Simulation summary

Crystal	Symmetry	Functional	Result
Zr₆Bi₂P	P-62m	r²SCAN	maximum ρλ over the transport axes 35.3 ×10⁻¹⁶ Ω m²
Ti₅Fe₄In	P4/mmm	r²SCAN	maximum ρλ over the transport axes 24.1 ×10⁻¹⁶ Ω m²; spin polarization of the current 77 %